Calculated properties

r²SCAN predicts that Sr5Si2N6 (space group C2/c) has a nearest-neighbour bond length d(Si–N) of 1.73 Å and a nearest-neighbour bond length d(Sr–N) of 2.48 Å.
r²SCAN gives Ca3EuTi4O12 (space group Pm, No. 6) a nearest-neighbour bond length d(Ti–O) of 1.94 Å, a nearest-neighbour bond length d(Ca–O) of 2.35 Å and a nearest-neighbour bond length d(Eu–O) of 2.42 Å.
r2SCAN+rVV10 gives FeC6N6H4 (space group P21/c, No. 14) a nearest-neighbour bond length d(N–H) of 1.03 Å, a nearest-neighbour bond length d(C–N) of 1.16 Å and a nearest-neighbour bond length d(Fe–C) of 1.86 Å.
r²SCAN predicts that ordered Sr0.5Ca0.5Ag5 (space group Pmmm, No. 47) has a shortest Ag–Ag distance of 2.80 Å, a nearest-neighbour bond length d(Ca–Ag) of 3.18 Å and a nearest-neighbour bond length d(Sr–Ag) of 3.29 Å.
r²SCAN gives BiBO3 (space group R-3c) a nearest-neighbour bond length d(B–O) of 1.38 Å and a nearest-neighbour bond length d(Bi–O) of 2.37 Å.
r2SCAN+rVV10 predicts that K3Tb3PaS8 (space group R-3m, No. 166) has a nearest-neighbour bond length d(Pa–S) of 2.74 Å, a nearest-neighbour bond length d(Tb–S) of 2.76 Å and a nearest-neighbour bond length d(K–S) of 3.19 Å.
r²SCAN predicts that Y8RhPd2 (space group C2/m, No. 12) has a nearest-neighbour bond length d(Y–Pd) of 2.79 Å and a nearest-neighbour bond length d(Y–Rh) of 2.91 Å.
r2SCAN+U gives CsBaUO4 (space group I4mm, No. 107) a nearest-neighbour bond length d(U–O) of 2.04 Å, a nearest-neighbour bond length d(Cs–O) of 2.80 Å and a nearest-neighbour bond length d(Ba–O) of 2.86 Å.
r²SCAN predicts that NaNpOsO6 (space group P-31c, No. 163) has a nearest-neighbour bond length d(Os–O) of 1.95 Å, a nearest-neighbour bond length d(Np–O) of 2.08 Å and a nearest-neighbour bond length d(Na–O) of 2.41 Å.
r²SCAN gives Sc3SbN2 (space group P63/mmc, No. 194) a nearest-neighbour bond length d(Sc–N) of 2.20 Å and a nearest-neighbour bond length d(Sc–Sb) of 3.01 Å.
r²SCAN gives Ti2CO (space group R3m, No. 160) a nearest-neighbour bond length d(Ti–C) of 2.06 Å and a nearest-neighbour bond length d(Ti–O) of 2.21 Å.
r²SCAN predicts that Y2ScNi (space group Pnma, No. 62) has a nearest-neighbour bond length d(Sc–Ni) of 2.56 Å and a nearest-neighbour bond length d(Y–Ni) of 2.79 Å.
r²SCAN predicts that CaSnP4O12 (space group C2/c) has a nearest-neighbour bond length d(P–O) of 1.47 Å, a nearest-neighbour bond length d(Ca–O) of 2.25 Å and a nearest-neighbour bond length d(Sn–O) of 2.39 Å.
r2SCAN+rVV10 gives Fr2KInBi2 (space group Ibam, No. 72) a nearest-neighbour bond length d(In–Bi) of 3.01 Å, a nearest-neighbour bond length d(K–Bi) of 3.53 Å and a nearest-neighbour bond length d(Fr–Bi) of 3.90 Å.
r2SCAN+U predicts that Y2UPuO8 (space group Pmmm) has a nearest-neighbour bond length d(U–O) of 2.16 Å, a nearest-neighbour bond length d(Pu–O) of 2.31 Å and a nearest-neighbour bond length d(Y–O) of 2.31 Å.
r²SCAN gives Sr2Pt4Ga3Bi (space group P-4m2) a nearest-neighbour bond length d(Pt–Ga) of 2.48 Å, a nearest-neighbour bond length d(Pt–Bi) of 2.72 Å and a nearest-neighbour bond length d(Sr–Pt) of 3.33 Å.
r2SCAN+rVV10 gives KAgHfCl6 (space group P-31c, No. 163) a nearest-neighbour bond length d(Hf–Cl) of 2.46 Å, a nearest-neighbour bond length d(Ag–Cl) of 2.74 Å and a nearest-neighbour bond length d(K–Cl) of 3.07 Å.
r2SCAN+rVV10 gives Cs3Pb2CdBr9 (space group P-3m1, No. 164) a nearest-neighbour bond length d(Cd–Br) of 2.74 Å, a nearest-neighbour bond length d(Pb–Br) of 2.93 Å and a nearest-neighbour bond length d(Cs–Br) of 4.03 Å.
r²SCAN gives K3LiZr3S8 (space group R-3m, No. 166) a nearest-neighbour bond length d(Zr–S) of 2.56 Å, a nearest-neighbour bond length d(Li–S) of 2.67 Å and a nearest-neighbour bond length d(K–S) of 3.11 Å.
r2SCAN+rVV10 gives Hg2ZnTe3 (space group Cc, No. 9) a nearest-neighbour bond length d(Zn–Te) of 2.63 Å and a nearest-neighbour bond length d(Hg–Te) of 2.82 Å.
r2SCAN+rVV10 gives Cs2TaI5Cl (space group I4mm, No. 107) a nearest-neighbour bond length d(Ta–Cl) of 2.35 Å, a nearest-neighbour bond length d(Ta–I) of 2.77 Å and a nearest-neighbour bond length d(Cs–I) of 3.97 Å.
r²SCAN gives Cu4Al (space group I4/m) a shortest Cu–Cu distance of 2.55 Å and a nearest-neighbour bond length d(Cu–Al) of 2.56 Å.
r²SCAN gives RbCoPaS3 (space group Cmcm, No. 63) a nearest-neighbour bond length d(Co–S) of 2.28 Å, a nearest-neighbour bond length d(Pa–S) of 2.69 Å and a nearest-neighbour bond length d(Rb–S) of 3.32 Å.
r²SCAN gives Sc4BBr5 (space group C2/m) a nearest-neighbour bond length d(Sc–B) of 2.29 Å and a nearest-neighbour bond length d(Sc–Br) of 2.70 Å.
r²SCAN predicts that Ac2PH2Cl (space group P-3m1, No. 164) has a nearest-neighbour bond length d(Ac–H) of 2.50 Å, a nearest-neighbour bond length d(H–Cl) of 3.07 Å and a nearest-neighbour bond length d(Ac–P) of 3.10 Å.
r²SCAN predicts that monoclinic LaCu6 has a shortest Cu–Cu distance of 2.41 Å and a nearest-neighbour bond length d(La–Cu) of 2.87 Å.
r2SCAN+rVV10 predicts that RbAgGa2Br8 (space group P-3, No. 147) has a nearest-neighbour bond length d(Ga–Br) of 2.33 Å, a nearest-neighbour bond length d(Ag–Br) of 2.84 Å and a nearest-neighbour bond length d(Rb–Br) of 3.84 Å.
r²SCAN gives Hf4RhIr2 (space group R-3m) a nearest-neighbour bond length d(Hf–Ir) of 2.74 Å and a nearest-neighbour bond length d(Hf–Rh) of 2.82 Å.
r2SCAN+rVV10 gives C24H18Cl4Mn2N12 (space group P-1, No. 2) a nearest-neighbour bond length d(C–H) of 1.08 Å, a nearest-neighbour bond length d(C–N) of 1.32 Å, a nearest-neighbour bond length d(Mn–N) of 2.23 Å and a nearest-neighbour bond length d(Mn–Cl) of 2.39 Å.
r²SCAN predicts that Y3InAl3 (space group C2/m) has a shortest Al–Al distance of 2.61 Å, a nearest-neighbour bond length d(In–Al) of 2.72 Å and a nearest-neighbour bond length d(Y–Al) of 3.09 Å.
r2SCAN+rVV10 gives NaZn2AlTe4 (space group I-42m) a nearest-neighbour bond length d(Al–Te) of 2.62 Å, a nearest-neighbour bond length d(Zn–Te) of 2.67 Å and a nearest-neighbour bond length d(Na–Te) of 2.92 Å.
r²SCAN gives Pd4CuTe (space group Cmcm, No. 63) a nearest-neighbour bond length d(Pd–Cu) of 2.64 Å, a shortest Pd–Pd distance of 2.73 Å and a nearest-neighbour bond length d(Pd–Te) of 2.73 Å.